DFT (r2SCAN) predicts that the Ti-Cu-Ga compound TiCuGa (Cmcm) has an imaginary part of the interband dielectric function at 3 eV of 16 and an imaginary part of the interband dielectric function at 5 eV of 13.
DFT (r2SCAN) predicts that the barium strontium hafnium oxide BaSrHf2O6 (I-42m) has an electron effective mass in the ab plane of 0.79 m0 and an effective electron mass in the c direction of 0.43 m0.
DFT (r2SCAN) predicts that Na5Co2O5 (C2/c) has an AFM ordering temperature (T_N) of 55 K, a T_ord (mean field) of 322 K, an asymptotic Curie temperature of -69 K and a largest spin-wave velocity of 9.3 km/s.
DFT (r2SCAN) predicts that the Cu-Au-Al compound Cu3AuAl2 (C2/m) has a lightness (L*) of 84, an a* (CIELAB colour) of 1, a yellowness (b*) of 3 and a CIE 1976 a,b chroma of 3.
optB88-vdW predicts that C18H12P4 (P-1) has an effective mass of electrons of 1.11 m0.
DFT (r2SCAN) predicts that a (100) slab of Ti8O2N3 (C2/m) has a surface energy γ of 1.91 J/m2.
DFT (r2SCAN) predicts that the Mg-Hf-Ti compound MgHf2Ti (P4/mmm) has a Hf NQCC (absolute value) of 260 MHz, a Hf NQR frequency ν_NQR (highest line) of 55.7 MHz, a principal EFG component V_zz at the Ti site of -0.92 ×10²¹ V/m², a Ti quadrupolar asymmetry parameter η_Q of 0.00, a Ti NQCC (absolute value) of 5.50 MHz and a Ti NQR frequency ν_NQR (highest line) of 1.18 MHz.
DFT (r2SCAN) gives Ti3Ta2NbC6 (P-3m1) a V/N of 10.7 Å³/atom.
DFT (r2SCAN) gives Ni2AsTe (P-6m2) a calculated E_gap with SO coupling of 0.00 eV.
r2SCAN with the gap of HSE06, with independent particles predicts that the lithium zirconium tantalum nitride LiZr3TaN6 (Ia-3) has an extinction coefficient κ of the film at a wavelength of 248 nm of 1.56 and an index of refraction of the film at 248 nm of 2.80.
DFT (r2SCAN) gives a (110) slab of lanthanum nickel carbide La2Ni5C3 (P4/mbm) (half a plane of Ni termination above La) a vacuum work function of 3.64 eV.
DFT (r2SCAN) gives a Ti3Ir contact to AlN (10-10) an interfacial energy of 0.95 J/m2.
r2SCAN+rVV10 predicts that C16H14CdN6 (P2_1/c) has a per-atom electron population of the occupied H(1s) states of 0.7 and a centroid of the occupied H 1s PDOS (E_VBM = 0) of -6.38 eV.
hybrid DFT (HSE06) predicts that F on the O site next to Sr on the Hf site in hafnium oxide HfO2 (Pca2_1) (remark: the host may rearrange around F_O–Sr_Hf(+2); the host may rearrange around Sr_Hf(+1)) has a binding energy of the complex for (F_O-Sr_Hf)[+2] from F_O[+1] + Sr_Hf[+1] (energy cost of separating the pair) of 0.36 eV.
r2SCAN+U predicts that the manganese iron technetium oxide MnFe2TcO6 (R3) has a B_0 of 198 GPa.
DFT (r2SCAN) gives Pb2Sn2Te2SSe (Cm) a V/N of 30.9 Å³/atom.
hybrid DFT (HSE06) gives Sr3AsP (P21/c) a clamped-ion dielectric permittivity ε(∞) of 7.16, a refractive index (RI) of 2.68, an optical anisotropy Δn of 0.024, a normal-incidence reflectance below the band gap of 0.208 and an electronic part of the polarisability (α_el) of 25.2 Å³ per formula unit.
PBEsol+DMFT gives the Pt-Ni-In compound Pt2NiIn (P4/mmm) a maximum dynamically screened moment of a d shell in the paramagnetic state of 0.466 μ_B, a maximum short-time (τ = 0) d-shell moment of 1.042 μ_B and a mass enhancement factor of 2.190.
DFT (r2SCAN) gives recoil-free γ-ray resonance absorption by ruthenium-99 in Nb-Ru-Pt-Ga compound NbRuPtGa (I-4m2) a chemical isomer shift of Ru relative to ruthenium metal of -0.38 mm/s, a Ru quadrupole coupling constant of -0.19 mm/s, a principal EFG component V_zz at the Ru site of -2.40 ×10²¹ V/m² and a Ru quadrupolar asymmetry parameter η_Q of 0.00.
DFT (r2SCAN) gives Pt2InSi2 (C2/m) a real part of the dielectric function at 633 nm of 10 and an imaginary relative permittivity (2nk) at 633 nm of 19.
r2SCAN+rVV10 gives Ag3As11 (Cm) a Pugh's ductility index (B/G) of 2.12, a longitudinal sound velocity of 3.68 km/s, a shear wave velocity of 1.98 km/s, an average speed of sound of 2.21 km/s, a Debye temperature (Θ_D) of 227 K and an amorphous limit of the lattice thermal conductivity of 0.51 W/(m·K).
DFT (r2SCAN) predicts that LaAu2(SO4)4 (C2/m) has a mean La Bader volume of 18.6 Å3, a mean Au Bader volume of 20.6 Å3, a mean S Bader volume of 3.5 Å3 and a mean O Bader volume of 15.1 Å3.
DFT (r2SCAN) gives a (112) slab of Li8Mg3CdSi4Te16 (P-4) a surface energy γ of 0.41 J/m2.
DFT (r2SCAN) gives a (001) slab of Co-Al compound Co5Al6 (Immm) a surface energy γ of 2.21 J/m2.
DFT (r2SCAN) predicts that Y6As2TeS3 (C2/m) has a lightness (L*) of 49, an a* (CIELAB colour) of 5, a yellowness (b*) of -6 and a CIE 1976 a,b chroma of 8.
hybrid DFT (HSE06) predicts that a (100) slab of Mg4TeSe2S (P-4m2) (Mg2TeS termination above Mg2Se2, from the bulk band edges) has a surface electron affinity of 3.31 eV.
DFT (r2SCAN) predicts that the Mo-Ni-Pt compound MoNiPt (Imm2) has a plasma energy ħω_p of 5.30 eV, an rms electron group velocity at E_F of 4.76 ×10⁵ m/s, a ρλ of 9.04 ×10⁻¹⁶ Ω m², a lowest plasma frequency ω_p of 3.82 eV, a plasma frequency along the direction where it is highest of 6.82 eV and a ρ_0λ along the best axis of 5.82 ×10⁻¹⁶ Ω m².
DFT (r2SCAN) predicts that the Hf-Au-Zn compound HfAuZn2 (P4/mmm) has a 400–700 nm absorption cross section per volume of a sphere in water in the small-particle limit of 24 μm²/μm³ and a 700–1350 nm absorption cross section per volume of a sphere in water in the small-particle limit of 5.3 μm²/μm³.
DFT (r2SCAN) gives the (10-14) surface of CaZrSe2 (R-3m) a vacuum work function of 2.76 eV.
DFT (r2SCAN) gives a TiGe2 contact to diamond (001) an interfacial energy of 3.79 J/m2.
HSE06 with spin–orbit coupling predicts that electron carriers in lanthanum iridium boride LaIr4B4 (P4_2/n) has a thermoelectric power at 900 K and a carrier density of 1e+18 cm⁻³ of 13 μV K⁻¹, a thermoelectric power at 900 K and a carrier density of 1e+19 cm⁻³ of 13 μV K⁻¹, a thermoelectric power at 900 K and a carrier density of 1e+20 cm⁻³ of 13 μV K⁻¹ and a thermoelectric power at 900 K and a carrier density of 1e+21 cm⁻³ of 14 μV K⁻¹.
HISS gives CI2Se4 (Pna2_1) (at p = 4 GPa) an effective mass of electrons of 0.36 m0.